Within r2SCAN, Ba2Mn5Ge4 (space group C2/m) is found to have a g(E$_{F}$) of 0.36 per eV per atom.